Calculated properties

When Mg<sub>2</sub>BN<sub>2</sub>Cl [Pbca, #61] is calculated with DFT-r2SCAN, the avg. on-site spring constant k of Mg is 137 N/m, the avg. on-site spring constant k of B is 613 N/m, the avg. on-site spring constant k of N is 418 N/m and the avg. on-site spring constant k of Cl is 57 N/m.

We ran r²SCAN shifted to the HSE06 gap on K4SrPu3O12 [Im-3m] and found that its direct contribution to the absorption coefficient at 589 nm is 0.00 per μm and its ideal solar cell efficiency for a 0.5 μm thick absorber with direct absorption only is 14.5 %.

We ran DFT-HSE06 on RbVSbI<sub>6</sub> [P312, #149] and found that its magnitude of the largest V magnetic moment within atomic spheres is 2.69 μ_B.

We ran DFT-r2SCAN on BaVS3 [Pnma] and found that its average volume of barium atoms by Bader partitioning is 26.9 Å^3, its average volume of vanadium atoms by Bader partitioning is 9.3 Å^3 and its average volume of sulfur atoms by Bader partitioning is 27.5 Å^3.